DFT results

Task: estimate the r²SCAN+rVV10 result for Sr2PdBi3 in Pmm2.
Answer: bandwidth of hyperbolic dispersion 0.38 eV and average interband ε₂ between 800 and 2500 nm 21

Q: What does r²SCAN give for La2NiPt3Ge4 in P-4m2?
A: The bandwidth of hyperbolic dispersion is 0.00 eV and the average interband ε₂ between 800 and 2500 nm is 34.

Task: estimate the r²SCAN result for Nb12CuSn3 in Pmmm.
Answer: bandwidth of hyperbolic dispersion 0.00 eV and average interband ε₂ between 800 and 2500 nm 55

Q: What does r²SCAN give for La6Au5Ge in Immm?
A: The bandwidth of hyperbolic dispersion is 0.00 eV and the average interband ε₂ between 800 and 2500 nm is 41.

Task: estimate the r²SCAN result for Zr5Te4 in I4/m.
Answer: bandwidth of hyperbolic dispersion 0.00 eV and average interband ε₂ between 800 and 2500 nm 30

Task: estimate the r²SCAN+rVV10 result for La5Bi4S in Immm.
Answer: bandwidth of hyperbolic dispersion 0.00 eV and average interband ε₂ between 800 and 2500 nm 4.8

Q: What does r²SCAN give for La2AgGa7 in P-4m2?
A: The bandwidth of hyperbolic dispersion is 0.00 eV and the average interband ε₂ between 800 and 2500 nm is 52.

Q: What does r²SCAN give for Ca3Au4Bi in R-3m?
A: The bandwidth of hyperbolic dispersion is 0.00 eV and the average interband ε₂ between 800 and 2500 nm is 41.